{"formula": "cubic K2LiCoBr6", "sg": "Fm-3m, No. 225", "xc": "r2SCAN+rVV10", "density [g cm⁻³]": 3.94, "formation energy with respect to competing phases [meV/atom]": 62, "E_coh [eV/atom]": 3.02}
{"formula": "orthorhombic Pb2BrCl3", "sg": "Pmc21, No. 26", "xc": "r2SCAN+rVV10", "density [g cm⁻³]": 5.55, "formation energy with respect to competing phases [meV/atom]": 39, "E_coh [eV/atom]": 3.27}
{"formula": "AuCu3-type ScPd3", "xc": "r2SCAN", "density [g cm⁻³]": 9.64, "formation energy with respect to competing phases [meV/atom]": -56, "E_coh [eV/atom]": 4.95, "electronic DOS g(EF) [per eV per atom]": 0.59}
{"formula": "Y(OH)Se·2H2O", "sg": "Amm2", "xc": "r2SCAN+rVV10", "density [g cm⁻³]": 3.35, "formation energy with respect to competing phases [meV/atom]": 40, "E_coh [eV/atom]": 4.21}
{"formula": "tetragonal TlTiF4", "sg": "P4/mmm, No. 123", "xc": "r2SCAN", "density [g cm⁻³]": 5.40, "formation energy with respect to competing phases [meV/atom]": 37, "E_coh [eV/atom]": 4.80}
{"formula": "La2NiOsI", "sg": "P-6m2", "xc": "r2SCAN", "density [g cm⁻³]": 7.95, "E_coh [eV/atom]": 5.12, "electronic DOS g(EF) [per eV per atom]": 0.70}
{"formula": "rhombohedral Li2Th2Co15", "sg": "R-3m, No. 166", "xc": "r2SCAN", "density [g cm⁻³]": 9.03, "E_coh [eV/atom]": 4.55, "electronic DOS g(EF) [per eV per atom]": 0.923}
{"formula": "cubic RhIrGa2", "sg": "Fm-3m, No. 225", "xc": "PBEsol", "density [g cm⁻³]": 13.26, "electronic DOS g(EF) [per eV per atom]": 0.41}
{"formula": "tetragonal Zr3Si4Te2", "sg": "I4/mmm, No. 139", "xc": "r2SCAN", "density [g cm⁻³]": 5.47, "formation energy with respect to competing phases [meV/atom]": 80, "E_coh [eV/atom]": 5.21, "electronic DOS g(EF) [per eV per atom]": 0.32}
{"formula": "tetragonal Na4SrSI4", "sg": "P42/m, No. 84", "xc": "r2SCAN", "density [g cm⁻³]": 3.70, "formation energy with respect to competing phases [meV/atom]": 35, "E_coh [eV/atom]": 3.05}
{"formula": "hexagonal YMgGe", "sg": "P-62m, No. 189", "xc": "r2SCAN", "density [g cm⁻³]": 4.66, "E_coh [eV/atom]": 3.91, "electronic DOS g(EF) [per eV per atom]": 0.30}
{"formula": "tetragonal HfZrB2", "sg": "P4/mmm, No. 123", "xc": "PBEsol", "density [g cm⁻³]": 8.618, "average distance from each atom to its closest neighbor [Å]": 2.411, "lattice parameter a [Å]": 3.412, "unit-cell parameter c [Å]": 4.822, "average distance from the B site to its 6 nearest neighbors [Å]": 2.412}